r²SCAN gives hexagonal Ta2O2N [P-6, hexagonal] a unit-cell volume of 698.4 Å³, a number of formula units Z of 12 and a volume per atom of 11.64 Å³.

r²SCAN+rVV10 predicts that cubic ZrPtGe [F-43m, cubic] has a unit-cell volume (Z = 4) of 232.8 Å³.

PET-MAD-S 1.6 (machine-learned potential) predicts that monoclinic Bi2Pd [C2/m, monoclinic] has a unit-cell volume of 154.9 Å³ and a number of formula units Z of 2.

optB88-vdW gives Pb3Si3CGe5 [P3m1] a unit-cell volume of 305.0 Å³ and a number of atoms in the cell of 12.

r²SCAN+rVV10 gives monoclinic BaSb2P [C2/m, monoclinic] a unit-cell volume of 511.5 Å³ and a number of atoms in the cell of 16.

LDA gives trigonal TiTa3C4 [P3m1, trigonal] a unit-cell volume (8 atoms) of 106.5 Å³.

r²SCAN gives trigonal Ti6ON2 [P-31m, trigonal] a unit-cell volume (9 atoms) of 110.3 Å³.

r²SCAN+rVV10 predicts that tetragonal KGaTe2 [I4/mcm, tetragonal] has a unit-cell volume (16 atoms) of 503.7 Å³ and a volume per atom of 31.48 Å³.

r²SCAN predicts that Sc5Bi3S [P63/mcm] has a unit-cell volume of 405.4 Å³ and a number of atoms in the cell of 18.

r²SCAN+U gives O3-NaVO2 a unit-cell volume (hexagonal axes, 12 atoms) of 125.4 Å³.

TM gives Mg3PtAl3Si2 [P-62m] a unit-cell volume (Z = 1) of 151.1 Å³.

GGA-PBEsol gives tetragonal RuAl [P4/mmm, tetragonal] a unit-cell volume (2 atoms) of 26.35 Å³ and a volume per atom of 13.17 Å³.

SevenNet-l3i5 (machine-learned potential) predicts that trigonal ScInGa2O6 [P-3m1, trigonal] has a unit-cell volume (Z = 1) of 116.4 Å³.

HSE predicts that tetragonal BaAl2S4 [I422, tetragonal] has a unit-cell volume of 360.9 Å³ and a number of atoms in the cell of 14.

GGA-PBEsol predicts that rhombohedral Pt6In [R-3, rhombohedral] has a unit-cell volume (hexagonal axes, 21 atoms) of 331.8 Å³.

r²SCAN+rVV10 gives triclinic C13H16ClNOS [P-1, triclinic] a unit-cell volume of 629.6 Å³ and a number of formula units Z of 2.

MACE-MPA-0 (machine-learned potential) predicts that monoclinic Co2In [C2/m, monoclinic] has a unit-cell volume of 171.0 Å³, a number of atoms in the cell of 12 and a volume per atom of 14.25 Å³.

r²SCAN gives LuTaAs2 [P63/mmc] a unit-cell volume (Z = 2) of 158.4 Å³.

r²SCAN+D3(BJ)-ATM predicts that orthorhombic Sr2Pd3 [Cmce, orthorhombic] has a unit-cell volume of 461.7 Å³ and a number of atoms in the cell of 20.

PET-MAD-S 1.6+D3(BJ) (machine-learned potential) predicts that monoclinic ScAg2BiS4 [P2/m, monoclinic] has a unit-cell volume (8 atoms) of 164.3 Å³.

r²SCAN gives monoclinic Cu3PSe3S [Cm, monoclinic] a unit-cell volume (Z = 2) of 313.0 Å³ and a volume per atom of 19.56 Å³.

HSEsol predicts that orthorhombic Cs17Pr18AuS36 [Amm2, orthorhombic] has a unit-cell volume (Z = 2) of 4441 Å³.

r²SCAN+D3(BJ) predicts that trigonal TiSnPtS6 [P3m1, trigonal] has a unit-cell volume (9 atoms) of 183.6 Å³.

r²SCAN+D3(BJ) predicts that Mg2AlNO2 [Cmc21] has a unit-cell volume of 270.6 Å³ and a number of formula units Z of 4.